First-principles data

According to r2SCAN meta-GGA, Pd$_9$In$_2$Bi [P4/mmm] has a G of 43.5 GPa, a modulus of elasticity in tension of 119 GPa, a Poisson's ratio (μ) of 0.37, a ρ$_{calc}$ of 11.8 g/cm^3, a bulk modulus B of 155 GPa and a universal anisotropy of 1.3.